{"formula": "trigonal calcium magnesium nickel fluoride (CaMgNiF6)", "sg": "P-31c", "xc": "r2SCAN+U", "total magnetic moment per atom [μB per atom]": 0.22}
{"formula": "trigonal MnY6Ge2S14", "sg": "P3", "xc": "r2SCAN", "total magnetic moment per atom [μB per atom]": 0.00}
{"formula": "tetragonal Os2CeLaP2O2", "sg": "P4mm", "xc": "r2SCAN", "total magnetic moment per atom [μB per atom]": 0.00}
{"formula": "monoclinic lithium vanadium oxide (LiV4O10)", "sg": "C2/m", "xc": "r2SCAN", "remark": "the magnetic order is undecided", "total magnetic moment per atom [μB per atom]": 0.00}
{"formula": "ScFe4Al8", "sg": "I4/mmm", "xc": "r2SCAN", "total magnetic moment per atom [μB per atom]": 0.51}
{"formula": "tetragonal intermetallic ErPt5Ga2", "sg": "I4/mmm", "xc": "r2SCAN", "remark": "4f moments left out", "total magnetic moment per atom [μB per atom]": 0.00}
{"formula": "CrV3C2N2", "sg": "P-6m2", "xc": "HSE06", "total magnetic moment per atom [μB per atom]": 0.47}
{"formula": "Sc4As2S3", "sg": "P-1", "xc": "r2SCAN+rVV10", "total magnetic moment per atom [μB per atom]": 0.00}